Computed values

With HSE06, on the structure from r2SCAN+U+rVV10, we obtain for CuGeO3 in P21/m an electronic permittivity in HSE06 of 3.52. In the lab, CuGeO3 (Pmma) shows an electronic permittivity of 3 (along y, axis labelled y in source).
With HSE06, on the structure from r2SCAN+U, we obtain for forsterite (dimagnesium silicate) an electronic permittivity in HSE06 of 2.69.